DFT results

## Ag2Au4Sn (Cmmm)
r2SCAN meta-GGA results
CIE 1976 lightness: 89
CIELAB a*: -1
CIELAB b*: 9
C* value in CIELAB color space: 9

## zirconium titanium silicide ZrTiSi₂ (Pmn2₁)
r2SCAN meta-GGA results
CIE 1976 lightness: 75
CIELAB a*: 0.00
CIELAB b*: 5
C* value in CIELAB color space: 5

## intermetallic MgCoGa₃ (Pnma)
r2SCAN meta-GGA results
CIE 1976 lightness: 80
CIELAB a*: -2
CIELAB b*: -1
C* value in CIELAB color space: 2

## intermetallic ScTiZn₆ (P-6m2)
r2SCAN meta-GGA results
CIE 1976 lightness: 76
CIELAB a*: 5
CIELAB b*: 1
C* value in CIELAB color space: 5

## intermetallic SrMg₁₁Zn (C2/m)
r2SCAN meta-GGA results
CIE 1976 lightness: 93
CIELAB a*: 0.00
CIELAB b*: 0.00
C* value in CIELAB color space: 0.00

## intermetallic YScNiZn (F-43m)
r2SCAN meta-GGA results
CIE 1976 lightness: 70
CIELAB a*: -1
CIELAB b*: -5
C* value in CIELAB color space: 5

## intermetallic Y₂NiRuZn (Imm2)
r2SCAN meta-GGA results
CIE 1976 lightness: 77
CIELAB a*: 1
CIELAB b*: -5
C* value in CIELAB color space: 5

## thorium arsenide ThAs (Pm-3m)
r2SCAN meta-GGA results
CIE 1976 lightness: 71
CIELAB a*: -3
CIELAB b*: -7
C* value in CIELAB color space: 8